With DFT (PBEsol), we obtain for Mn4FePtNi4 [P4mm] ((001) biaxial strain, ε = +1.6%) a density of states within about 0.2 eV of the Fermi energy of 0.824 states/eV per atom, a spin polarisation near the Fermi level of -10.44 %, a maximum local spin moment of 3.454 μ_B, an energy relative to the unstrained structure of 2.003 meV atom⁻¹ and a mean in-plane stress σ∥ (positive = tensile) of 2.324 GPa.
With r2SCAN+rVV10, we obtain for V3S2 [I4/mmm] a vanadium 3d density of states at the Fermi energy per eV per vanadium atom of 0.82 and a sulfur 3p density of states at the Fermi energy per eV per sulfur atom of 0.19.
Calculations on Cd6S4SeTe [Cm] with r2SCAN meta-GGA yield an a of 22.15 Å, a cell length b of 4.269 Å, a unit-cell edge length c of 7.377 Å, a theoretical density of 5.092 g/cm3, an average distance from each atom to its closest neighbor of 2.574 Å and a cell angle beta (conventional cell) of 109.3 deg.
Calculations on MgCdCo2Ni2In2 [P-4m2] (under 2 GPa) with HSE06 hybrid DFT yield a magnetic moment per atom of 0.43 μB/atom.
Calculations on Ag2HgSnTe3S [Cm] with r2SCAN with spin–orbit coupling (remark: The undoped crystal's own electrons and holes change the coefficient by 10 μV/K or more up to 10¹⁸ per cm³ at 300 K, up to 10¹⁹ at 600 K and up to 10²⁰ at 900 K, and the second set's often at heavier doping and lower temperature too. Those values, of which some even have their sign reversed, hang on the gap, and on giving electrons and holes the same relaxation time. r2SCAN usually makes a gap too narrow. HSE06 gives these bands a gap of 0.43 eV) yield a 300 K conductivity-to-relaxation-time ratio (undoped) of 0.053 ×10¹⁸ per Ω m s, a 600 K conductivity-to-relaxation-time ratio (undoped) of 0.65 ×10¹⁸ per Ω m s and a 900 K conductivity-to-relaxation-time ratio (undoped) of 2.2 ×10¹⁸ per Ω m s.
With DFT-LDA, we obtain for Tl2SCl4Br2 [I4/mmm] an E_f of -0.90 eV per atom.
With DFT (PBEsol), we obtain for AgCu2In [Ama2] a lowest zone-center optical phonon frequency (negative if imaginary) of 60.89 cm-1, a λep of 0.334 and a 300 K electron mean free path of 14.36 nm.
With r2SCAN meta-GGA, we obtain for Y2Ni2Sn [P4/mbm] a ρ × λ (worst axis) of 23.6 ×10⁻¹⁶ Ω m².